First-principles data

| crystal | symmetry | method | result |
|---|---|---|---|
| YCa₅ | P2/m | r2SCAN | states at the Fermi level per eV per atom of its element (Ca 3d) 0.54; states at the Fermi level per eV per atom of its element (Y 4d) 1.23 |
| Zn₅AuPd₆ | Immm | r2SCAN | states at the Fermi level per eV per atom of its element (Pd 4d) 0.11; states at the Fermi level per eV per atom of its element (Au 5d) 0.075; states at the Fermi level per eV per atom of its element (Zn 3d) 0.006 |
| RuNbTe₂ | P2₁/c | r²SCAN+rVV10 | states at the Fermi level per eV per atom of its element (Ru 4d) 1.42; states at the Fermi level per eV per atom of its element (Nb 4d) 1.04; states at the Fermi level per eV per atom of its element (Te 5s) 0.017; states at the Fermi level per eV per atom of its element (Te 5p) 0.36 |
| HfZrRhCu | Amm2 | r2SCAN | states at the Fermi level per eV per atom of its element (Hf 5d) 0.86; states at the Fermi level per eV per atom of its element (Zr 4d) 1.28; states at the Fermi level per eV per atom of its element (Rh 4d) 0.36; states at the Fermi level per eV per atom of its element (Cu 3d) 0.15 |
| GaLa₃I₃ | I4₁32 | r²SCAN+rVV10 | states at the Fermi level per eV per atom of its element (La 5d) 0.84; states at the Fermi level per eV per atom of its element (La 4f) 0.060; states at the Fermi level per eV per atom of its element (Ga 4s) 0.001; states at the Fermi level per eV per atom of its element (Ga 4p) 0.21; states at the Fermi level per eV per atom of its element (I 5p) 0.035 |
| TaVMn4 | F-43m | r2SCAN | states at the Fermi level per eV per atom of its element (Ta 5d) 0.52; states at the Fermi level per eV per atom of its element (V 3d) 0.87; states at the Fermi level per eV per atom of its element (Mn 3d) 0.53 |
| IrTe2 | C2 | r²SCAN+rVV10 | states at the Fermi level per eV per atom of its element (Ir 5d) 0.19; states at the Fermi level per eV per atom of its element (Te 5s) 0.009; states at the Fermi level per eV per atom of its element (Te 5p) 0.26 |
| Fe₃Y₂Ge₄ | Cmce | r2SCAN | states at the Fermi level per eV per atom of its element (Y 4d) 0.39; states at the Fermi level per eV per atom of its element (Fe 3d) 0.80; states at the Fermi level per eV per atom of its element (Ge 4s) 0.018; states at the Fermi level per eV per atom of its element (Ge 4p) 0.18 |
| MgHfRh2 | P4/mmm | r2SCAN | states at the Fermi level per eV per atom of its element (Hf 5d) 0.17; states at the Fermi level per eV per atom of its element (Rh 4d) 0.069 |
| BaMg5Au3 | Cmcm | r2SCAN | states at the Fermi level per eV per atom of its element (Ba 5d) 1.12; states at the Fermi level per eV per atom of its element (Au 5d) 0.048 |
| La₄SbTe₇ | P4̄m2 | r²SCAN+rVV10 | states at the Fermi level per eV per atom of its element (La 5d) 0.075; states at the Fermi level per eV per atom of its element (La 4f) 0.037; states at the Fermi level per eV per atom of its element (Sb 5s) 0.021; states at the Fermi level per eV per atom of its element (Sb 5p) 0.39; states at the Fermi level per eV per atom of its element (Te 5s) 0.010; states at the Fermi level per eV per atom of its element (Te 5p) 0.13 |
| Al₃Ni₆Ti | P2₁/m | r2SCAN | states at the Fermi level per eV per atom of its element (Ti 3d) 0.87; states at the Fermi level per eV per atom of its element (Ni 3d) 0.58; states at the Fermi level per eV per atom of its element (Al 3p) 0.28 |
| RhMoNb₁₄ | P4/mmm | r2SCAN | states at the Fermi level per eV per atom of its element (Nb 4d) 0.86; states at the Fermi level per eV per atom of its element (Mo 4d) 0.73; states at the Fermi level per eV per atom of its element (Rh 4d) 0.38 |
| SrLa3Rh8 | R3m | r2SCAN | states at the Fermi level per eV per atom of its element (Sr 4d) 0.21; states at the Fermi level per eV per atom of its element (La 5d) 0.32; states at the Fermi level per eV per atom of its element (La 4f) 0.040; states at the Fermi level per eV per atom of its element (Rh 4d) 0.66 |
| InPtBiO₆ | P4₂nm | r2SCAN | states at the Fermi level per eV per atom of its element (Bi 6s) 0.002; states at the Fermi level per eV per atom of its element (Bi 6p) 0.00; states at the Fermi level per eV per atom of its element (Pt 5d) 0.12; states at the Fermi level per eV per atom of its element (In 5s) 0.00; states at the Fermi level per eV per atom of its element (In 5p) 0.001; states at the Fermi level per eV per atom of its element (O 2p) 0.038 |
| ZnNi₄La₂As₃ | P4̄m2 | r2SCAN | states at the Fermi level per eV per atom of its element (La 5d) 0.66; states at the Fermi level per eV per atom of its element (La 4f) 0.10; states at the Fermi level per eV per atom of its element (Ni 3d) 0.56; states at the Fermi level per eV per atom of its element (Zn 3d) 0.013; states at the Fermi level per eV per atom of its element (As 4s) 0.021; states at the Fermi level per eV per atom of its element (As 4p) 0.30 |
| Mg4PdCu | I422 | r2SCAN | states at the Fermi level per eV per atom of its element (Pd 4d) 0.16; states at the Fermi level per eV per atom of its element (Cu 3d) 0.074 |
| Sc₄GeC₂ | Cmcm | r2SCAN | states at the Fermi level per eV per atom of its element (Sc 3d) 0.27; states at the Fermi level per eV per atom of its element (Ge 4s) 0.011; states at the Fermi level per eV per atom of its element (Ge 4p) 0.20; states at the Fermi level per eV per atom of its element (C 2p) 0.088 |
| AlGaRu₄Fe₂ | P4/mmm | r2SCAN | states at the Fermi level per eV per atom of its element (Fe 3d) 0.31; states at the Fermi level per eV per atom of its element (Ru 4d) 0.95; states at the Fermi level per eV per atom of its element (Ga 4s) 0.030; states at the Fermi level per eV per atom of its element (Ga 4p) 0.12; states at the Fermi level per eV per atom of its element (Al 3p) 0.12 |
| BeRh₅Sc₂B₂ | P4/mbm | r2SCAN | states at the Fermi level per eV per atom of its element (Sc 3d) 0.45; states at the Fermi level per eV per atom of its element (Rh 4d) 0.38; states at the Fermi level per eV per atom of its element (B 2p) 0.19 |
| Zn₈Au | I4/mmm | r2SCAN | states at the Fermi level per eV per atom of its element (Au 5d) 0.087; states at the Fermi level per eV per atom of its element (Zn 3d) 0.010 |
| In₂Zn₂MgSr | P3̄m1 | r2SCAN | states at the Fermi level per eV per atom of its element (Sr 4d) 0.55; states at the Fermi level per eV per atom of its element (Zn 3d) 0.008; states at the Fermi level per eV per atom of its element (In 5s) 0.025; states at the Fermi level per eV per atom of its element (In 5p) 0.47 |
| Al₂AuIr₂FeTi₂ | P4̄m2 | r2SCAN | states at the Fermi level per eV per atom of its element (Ti 3d) 0.53; states at the Fermi level per eV per atom of its element (Fe 3d) 0.62; states at the Fermi level per eV per atom of its element (Ir 5d) 0.45; states at the Fermi level per eV per atom of its element (Au 5d) 0.18; states at the Fermi level per eV per atom of its element (Al 3p) 0.26 |
| Sr2PdSi3 | Fmmm | r2SCAN | states at the Fermi level per eV per atom of its element (Sr 4d) 0.30; states at the Fermi level per eV per atom of its element (Pd 4d) 0.22; states at the Fermi level per eV per atom of its element (Si 3p) 0.36 |